DFT results

When Sc3Sn2Si3 [P-62m] is calculated with MS2 (remark: doubtful: it includes the strain energy of another functional's geometry), the alloy formation enthalpy from the P-62m parent compounds Sc3Si5 and Sc3Sn5 is 106.3 meV atom⁻¹.